Q: What does r²SCAN+rVV10 with HSE06 band edges give for the rhombohedral CaPdF6(01-12)/hexagonal WSe2(0001) interface?
A: The valence-band offset (CaPdF6 minus WSe2) is -3.67 eV and the conduction-band offset (CaPdF6 minus WSe2) is -0.654 eV.